We ran r²SCAN+rVV10 on Zn2Sn2Sb3P (C2) (at 300 K) and found that its lattice contribution to the thermal conductivity along a within one grain of size 100 nm is 4.1 W/mK, its lattice thermal conductivity along the b axis within a single 100 nm grain is 4.8 W/mK and its lattice thermal conductivity along the c axis within a single 100 nm grain is 4.7 W/mK.